{"formula": "tetragonal Au2GaSc2", "sg": "P4/mbm", "xc": "r2SCAN", "computed Eg [eV]": 0.0}
{"formula": "tetragonal Ge7Si", "sg": "P-4m2", "case": "under uniaxial strain of +3% in the [001] direction", "xc": "r2SCAN", "cell volume per atom [Å^3/atom]": 23}